Computed values

Within r2SCAN+D4, S2O2Cl5 (R3, no. 146) is found to have a conventional cell volume (hexagonal axes) of 1318 Å³ and a number of formula units Z of 6.
RhAl3 (Cmcm, no. 63) was studied in PET-MAD-S 1.6 (machine-learned potential), where its unit-cell volume (16 atoms) equals 243.4 Å³.
CoNiGeSi (Pmc2_1, no. 26) was studied in HISS, where its unit cell volume equals 96.13 Å³, its number of atoms in the cell equals 8 and its volume per atom equals 12.02 Å³.
Within r2SCAN+rVV10, RbThSe2F (P2_1/m, no. 11) is found to have a cell volume of 306.4 Å³ and a number of atoms in the cell of 10.
rutile niobium dioxide was studied in PBEsol, where its unit cell volume (Z = 2) equals 69.92 Å³ and its volume per atom equals 11.65 Å³.
Within PBEsol, Au3Ag4 (Immm, no. 71) is found to have a unit-cell volume of 234.7 Å³, a number of atoms in the cell of 14 and a volume per atom of 16.76 Å³.
CdZnSeTe (Pmm2, no. 25) was studied in Stillinger-Weber (force field), where its cell volume V equals 112.0 Å³ and its number of formula units Z equals 1.
silver antimony telluride (I-42d, no. 122) was studied in r2SCAN+rVV10, where its unit cell volume (16 atoms) equals 428.3 Å³.
Within rigid-ion Morse (force field), TiSn3O8 (P3m1, no. 156) is found to have a conventional cell volume of 329.5 Å³, a number of formula units Z of 1 and a volume per atom of 27.45 Å³.
Within HSE12s, ScZrFeSi2 (C2/m) is found to have a volume of the conventional unit cell of 315.9 Å³, a number of formula units Z of 4 and a volume per atom of 15.79 Å³.
Within r2SCAN+rVV10, Sr3Cu2O4Br2 (I4/mmm, no. 139) is found to have a unit cell volume of 375.5 Å³, a number of atoms in the cell of 22 and a volume per atom of 17.07 Å³.
Within LDA, Sn2Pb3Si3 (Cmm2, no. 35) is found to have a unit cell volume of 458.9 Å³ and a number of atoms in the cell of 16.
Within PBE, HfZr2TiN4 (Pmm2, no. 25) is found to have a unit cell volume of 91.68 Å³ and a number of formula units Z of 1.
Al5P2As3 (I-4m2, no. 119) was studied in r2SCAN, where its conventional cell volume equals 437.5 Å³ and its number of formula units Z equals 2.
Within HSE06, LiAg3HfTe4 (P-43m) is found to have a cell volume (Z = 1) of 277.1 Å³.
Within MACE-MPA-0 (machine-learned potential), CuAl (P4/mmm, no. 123) (remark: doubtful: it relaxed to a cell whose proportions differ from the given one's by over 8%) is found to have a cell volume (2 atoms) of 26.88 Å³.
Within PBEsol, ZrTaTi2Ge2Si6 (C2, no. 5) is found to have a unit cell volume of 357.9 Å³ and a number of formula units Z of 2.
InB3O6 (C2, no. 5) was studied in r2SCAN, where its volume of the conventional unit cell (Z = 2) equals 240.2 Å³.
Tm3Ag7In2 (P-3m1) was studied in PBE, where its unit cell volume equals 248.4 Å³ and its number of atoms in the cell equals 12.
Sr2YAlO5 (Ima2, no. 46) was studied in r2SCAN, where its cell volume equals 486.7 Å³, its number of atoms in the cell equals 36 and its volume per atom equals 13.52 Å³.
half-Heusler ScNiSb was studied in BLYP, where its unit-cell volume (12 atoms) equals 238.8 Å³.
Within r2SCAN, Mn3Co4Al (Im-3m) is found to have a unit cell volume (Z = 2) of 182.4 Å³.
Within MACE-MPA-0 (machine-learned potential), SiZr2TiO8 (C2/m, no. 12) is found to have a unit cell volume (Z = 2) of 269.5 Å³ and a volume per atom of 11.23 Å³.
SnSi5C4Ge2 (Pmm2, no. 25) was studied in GFN1-xTB (tight binding), where its cell volume equals 176.9 Å³ and its number of atoms in the cell equals 12.
InAlTe2 (Cm, no. 8) was studied in MACE-MPA-0 (machine-learned potential), where its unit cell volume (16 atoms) equals 538.5 Å³.
Within PBEsol, Mn2Pd3Ni (C2/m, no. 12) is found to have a unit-cell volume of 163.4 Å³, a number of atoms in the cell of 12 and a volume per atom of 13.62 Å³.
BaTiTe3 (P6_3/mmc, no. 194) was studied in r2SCAN, where its volume of the unit cell (Z = 2) equals 326.0 Å³.
CaLaIrPt (Amm2, no. 38) was studied in vdW-DF-cx, where its cell volume equals 181.8 Å³ and its number of formula units Z equals 2.
Within HSE06+D3(BJ), NbS2Cl2 (C2/m) is found to have a cell volume V (20 atoms) of 408.9 Å³.
La5Lu3Sb8 (R-3m, no. 166) was studied in PBEsol, where its conventional cell volume (hexagonal axes, 48 atoms) equals 1492 Å³ and its volume per atom equals 31.08 Å³.
HfPt5Ga (P4/mmm, no. 123) was studied in r2SCAN, where its volume of the conventional unit cell (Z = 1) equals 113.8 Å³.
Y2Pd4In3 (P-3m1) was studied in PBEsol, where its cell volume (9 atoms) equals 172.8 Å³ and its volume per atom equals 19.20 Å³.